Ba2B12H12 (space group Fm-3, no. 202) was studied in DFT (r2SCAN), where its dNN(B–H) equals 1.21 Å and its dNN(Ba–H) equals 2.86 Å.

Within DFT (r2SCAN), Gd3ZnAlS7 (space group P63, no. 173) is found to have an energy above the convex hull of 41 meV atom⁻¹, an E_coh of 5.03 eV/atom and a mass density of 5.09 g/cm3.

Within DFT (r2SCAN), cubic carnegieite NaAlSiO4 is found to have a principal EFG component Vzz at the Na site of 2.45 ×10²¹ V/m², a quadrupole asymmetry parameter for sodium of 0.00, an unsigned quadrupole coupling constant (QCC) of Na of 6.16 MHz, a highest Na NQR frequency of 3.08 MHz, a principal EFG component Vzz at the Al site of -0.48 ×10²¹ V/m² and a quadrupole asymmetry parameter for aluminum of 0.00.

HfZr3O8 (space group I-42m) was studied in PBE0 (remark: without LO-TO splitting), where its highest phonon wavenumber at q = 0 (without LO–TO splitting) equals 716 1/cm.

Within DFT (r2SCAN), the (010) surface of NaLiCO3 (space group P1) (ending in Na over Na and O, from the bulk band edges) is found to have a VBM depth below vacuum of 4.86 eV.

Conduction-band electrons in CaCl2·2H2O (space group Pbcn, no. 60) was studied in r²SCAN+SOC, where its S at carrier concentration 1e+18 cm⁻³ and T = 600 K equals -487 μV K⁻¹, its S at carrier concentration 1e+19 cm⁻³ and T = 600 K equals -291 μV K⁻¹ and its S at carrier concentration 1e+20 cm⁻³ and T = 600 K equals -120 μV K⁻¹.

Within r²SCAN+rVV10, melt-quenched amorphous Zn0.76Ga0.24O1.12 (remark: a learned potential made the glass) is found to have an ε∞ of 3.99 and an ε_static of 12.9.

NbAu4 (space group I4/m, no. 87) (-2.4% uniaxial strain along [001], other dimensions held) was studied in hybrid DFT (HSE06), where its lowest zone-center optical phonon frequency (negative if imaginary) equals 87.20 1/cm.

Within r²SCAN+rVV10, RbTmSnBr6 (space group P312) is found to have an energy separation between the two highest valence bands of 1.10 eV.

La2IrPd (space group Amm2) was studied in DFT (r2SCAN), where its abs. cross section per particle volume (small sphere in water, 400–700 nm) equals 13 μm²/μm³ and its abs. cross section per particle volume (small sphere in water, 700–1350 nm) equals 5.1 μm²/μm³.

Within r²SCAN with HSE06 band edges, V_In in Ag2InAlO4 (space group P-3m1, no. 164) (remark: further charges may be stable) is found to have a zero-phonon energy for electron capture at a centre of charge -2 of 0.82 eV.

Within DFT (r2SCAN), D1a WNi4 is found to have an interband imaginary permittivity ε″ at 0.5 eV of 80, an interband imaginary permittivity ε″ at 0.75 eV of 46, an interband imaginary permittivity ε″ at 1 eV of 29, an interband imaginary permittivity ε″ at 1.25 eV of 42, an interband imaginary permittivity ε″ at 1.5 eV of 40 and an interband imaginary permittivity ε″ at 2 eV of 36.

Within r²SCAN+rVV10, C20H32CoN10O8 (space group P-1, no. 2) is found to have a m*_DOS (electrons) of 12 mₑ, a conduction band effective density of states Nc at room temperature of 1e+21 cm^-3, a splitting between the lowest CB and the next like-spin CB of 0.79 eV, an E_CBM(opposite spin) − E_CBM of 0.81 eV, a mh* (DOS) of 15 mₑ and an effective density of states in the valence band at room temperature of 1.4e+21 cm^-3.

Sm_La in LaAgOTe (space group P4/nmm, no. 129) (in the growth that favours it most) was studied in r²SCAN with HSE06 band edges (remark: further charges may be stable), where its formation energy (charge 0, Fermi level at VBM) equals 0.15 eV.

Within DFT (r2SCAN), Hf4Ir3Pd (space group Pm, no. 6) is found to have a CIE 1976 lightness of 74, an a* coordinate in CIELAB color space of 1, a b* value of -2 and a CIELAB chroma of 2.

Within r²SCAN+rVV10, orthorhombic YSi(111) on cubic ZnS(110) is found to have a closest atomic contact across the interface of 2.43 Å and an interface dipole (ID) of -0.93 eV.